{"compound": "orthorhombic RbCu₂VS₄", "space_group": "No. 40", "system": "Mg at the Cu position (Mg_Cu), Wyckoff site 4a, (x, y, z) = (0, 0, 0.26), atomic chemical potentials minimizing the defect formation energy", "method": "r2SCAN with HSE06 band edges", "defect formation energy at the valence band maximum (q = +1) [eV]": 0.12, "defect formation energy at the valence band maximum (q = 0) [eV]": 1.15}
{"compound": "Li3GdI6", "space_group": "C2/m", "method": "r2SCAN", "remark": "the magnetic order is undecided", "highest magnetic moment on any atom [Bohr magnetons]": 7.00, "spontaneous magnetization [T]": 0.23, "E(lowest non-FM order) − E(FM) [meV per magnetic atom]": 0.0}
{"compound": "rhombohedral Gd₅Lu₃O₁₂", "space_group": "No. 148", "method": "HSE06", "calculated energy band gap [eV]": 5.2}
{"compound": "Nb₃Te₀.₅Bi₀.₅", "space_group": "No. 223", "system": "random mixed crystal", "method": "r2SCAN", "mean separation between nearest-neighbor niobium and tellurium atoms [Å]": 2.95, "mean separation between nearest-neighbor niobium and bismuth atoms [Å]": 2.98}
{"compound": "hexagonal IrIn₆Ge₂", "space_group": "No. 189", "method": "r2SCAN", "volume-normalized absorption cross section of a small nanosphere in water (400–700 nm) [μm²/μm³]": 9.3, "volume-normalized absorption cross section of a small nanosphere in water (700–1350 nm) [μm²/μm³]": 2.7}
{"compound": "triclinic SrAg₂InF₈", "space_group": "No. 2", "method": "r2SCAN", "B/G ratio": 2.98, "longitudinal acoustic velocity [km/s]": 3.98, "transverse sound velocity [km/s]": 1.91, "mean sound velocity vm [km/s]": 2.15, "Debye temperature [K]": 265, "minimum lattice thermal conductivity [W/mK]": 0.74}
{"compound": "Sr4Hf3TiO12", "space_group": "P-1", "system": "electrons", "method": "HSE06 + spin-orbit coupling", "600 K Seebeck coefficient when doped to 1e+18 carriers per cubic centimeter [uV/K]": -600, "600 K Seebeck coefficient when doped to 1e+19 carriers per cubic centimeter [uV/K]": -402, "600 K Seebeck coefficient when doped to 1e+20 carriers per cubic centimeter [uV/K]": -204, "600 K Seebeck coefficient when doped to 1e+21 carriers per cubic centimeter [uV/K]": -50}
{"compound": "tetragonal LiTlO₂", "space_group": "No. 141", "method": "r2SCAN", "vibrational Helmholtz energy A_vib at 50 K [meV atom⁻¹]": 43, "vibrational Helmholtz energy A_vib at 100 K [meV atom⁻¹]": 39, "vibrational Helmholtz energy A_vib at 200 K [meV atom⁻¹]": 23, "vibrational Helmholtz energy A_vib at 600 K [meV atom⁻¹]": -124, "vibrational Helmholtz energy A_vib at 1000 K [meV atom⁻¹]": -342}
{"compound": "Ta", "space_group": "Im-3m", "system": "at 600 K", "method": "r2SCAN", "cubic anharmonicity of the forces at classical thermal amplitudes as a percentage of the harmonic term": 17, "percentage contribution of four-phonon processes to the scattering of heat-carrying phonons": 31, "wave-like tunneling share of κL in percent": 0.00}
{"compound": "Ca2SiS4", "space_group": "Pnma", "system": "Si on S's site, site 8d at 0.17 0.54 0.27, in the growth that favours it most", "method": "r2SCAN with HSE06 band edges", "remark": "further charges may be stable", "defect formation energy at the valence band maximum (q = -2) [eV]": 10.24}
{"compound": "monoclinic MgVN₂", "space_group": "No. 13", "system": "(111) surface plane, terminated by MgVN₂ over MgVN₂, from the bulk band edges", "method": "r2SCAN", "VBM depth below vacuum [eV]": 3.2}
{"compound": "triclinic Na₄VO₄", "space_group": "No. 2", "method": "r2SCAN+U", "energy separation to the next valence band of the same spin [eV]": 0.00}
{"compound": "Na2Pd(SO4)2", "space_group": "P-1", "method": "HSE06", "calculated smallest valence-to-conduction band separation at the same k-point [eV]": 3.79, "calculated Eg (with SOC) [eV]": 3.76}
{"compound": "CaVOSe2", "space_group": "C2/m", "method": "r2SCAN", "1D u_rms(Ca) at 298 K [Å]": 0.095, "1D u_rms(V) at 298 K [Å]": 0.093, "1D u_rms(O) at 298 K [Å]": 0.086, "1D u_rms(Se) at 298 K [Å]": 0.089}
{"compound": "hexagonal Zr₃IrCu₂Al₃", "space_group": "No. 189", "method": "r2SCAN", "remark": "metallic, and in good metals electrons carry most of the heat", "B/G ratio": 1.99, "longitudinal acoustic velocity [km/s]": 5.68, "transverse sound velocity [km/s]": 3.12, "mean sound velocity vm [km/s]": 3.48, "Debye temperature [K]": 404, "minimum lattice thermal conductivity [W/mK]": 1.0}
{"compound": "monoclinic ScSbSe₂S", "space_group": "No. 6", "method": "LDA", "remark": "doubtful: it includes the strain energy of another functional's geometry", "E_form [eV/atom]": -1.0}
{"compound": "orthorhombic YRuCu", "space_group": "No. 74", "method": "r2SCAN", "electric field gradient (EFG) Vzz at copper nuclei [×10²¹ V/m²]": -5.37, "ηQ(Cu)": 0.08, "Cu quadrupolar coupling constant CQ (absolute value) [MHz]": 28.6, "highest-frequency Cu NQR line [MHz]": 14.3}
{"compound": "monoclinic Li₂Ti₆O₁₃", "space_group": "No. 12", "system": "N at the O position (NO), 4i site at (0.3, 0, 0.57), under the growth conditions most favorable for the defect", "method": "r2SCAN with HSE06 band edges", "remark": "further charges may be stable", "formation energy ΔEf with the Fermi level at the center of the bandgap [eV]": 2.06}
{"compound": "orthorhombic NbB(001) grown on tetragonal CuAl₂(110)", "method": "r2SCAN+rVV10", "ideal work of separation [J m-2]": 3.87, "d_min (film–substrate) [Å]": 2.19, "contact potential across the interface [eV]": -1.09}
{"compound": "Fe4Co3", "space_group": "R-3m", "method": "r2SCAN", "net magnetic moment μ [μB per atom]": 2.4}
{"compound": "monoclinic NaAg₂TcBr₈", "space_group": "No. 10", "method": "r2SCAN+rVV10", "calculated band gap of the monolayer [eV]": 0.00, "calculated single-spin-channel gap of an isolated layer [eV]": 1.11}
{"compound": "Mg3TiPd12", "space_group": "P4/mmm", "method": "r2SCAN", "color coordinate L*": 83, "CIELAB a* (+ red, − green)": 1, "b* value": 4, "C*": 4}
{"compound": "triclinic C₉H₁₁NO₆S", "space_group": "No. 2", "method": "r2SCAN+rVV10", "calculated smallest valence-to-conduction band separation at the same k-point [eV]": 2.44}
{"compound": "SiO2", "space_group": "P3221", "system": "Au migration by the interstitial mechanism, α-quartz, charge -1", "method": "r2SCAN", "Em along [0 0 1] [eV]": 0.38, "upper bound for the barrier height of long-range 3-D migration [eV]": 0.79}
{"compound": "YAM (Y₄Al₂O₉)", "system": "Mg at the Y position (MgY), Wyck. 4e, frac. coords 0.34 0.13 0.94, defect's lowest-energy growth limit", "method": "r2SCAN with HSE06 band edges", "remark": "further charges may be stable", "defect formation energy at the valence band maximum (q = +1) [eV]": 1.31, "defect formation energy at the valence band maximum (q = 0) [eV]": 2.20, "defect formation energy at the valence band maximum (q = -1) [eV]": 3.73}
{"compound": "amorphous Mg0.8Hf0.2O0.87N0.22 on Ge", "method": "r2SCAN", "remark": "a learned potential made the glass; this method failed its lab check", "density of the insulating layer [g/cc]": 4.730, "electronic dielectric constant of the gate insulator": 3.634}
{"compound": "orthorhombic Sc₄GeSe₃", "space_group": "No. 65", "method": "r2SCAN", "average volume per atom [Å³ per atom]": 21}
{"compound": "orthorhombic LiSnI₃", "space_group": "No. 36", "method": "HSE06", "calculated band gap of the monolayer [eV]": 2.84}
{"compound": "trigonal In₇Ga₂", "space_group": "No. 162", "method": "r2SCAN", "volume-normalized absorption cross section of a small nanosphere in water (400–700 nm) [μm²/μm³]": 5.8, "volume-normalized absorption cross section of a small nanosphere in water (700–1350 nm) [μm²/μm³]": 2.0}
{"compound": "monoclinic Y₃Au₄Ga₇", "space_group": "No. 12", "system": "(512̄) surface plane", "method": "r2SCAN", "E_vac − EF [eV]": 4.0}
{"compound": "monoclinic TaAs₂(100) grown on trigonal Si₃N₄(101̄0)", "method": "r2SCAN+rVV10", "d_min (film–substrate) [Å]": 1.83, "interface dipole barrier [eV]": -1.44}
{"compound": "MgMnAu2", "space_group": "P4/mmm", "method": "r2SCAN + spin-orbit coupling", "MAE density [MJ/m³]": -2.13, "magnetocrystalline anisotropy (MCA) [meV per magnetic atom]": -0.91, "spin-only saturation magnetization μ₀M_s [T]": 0.74}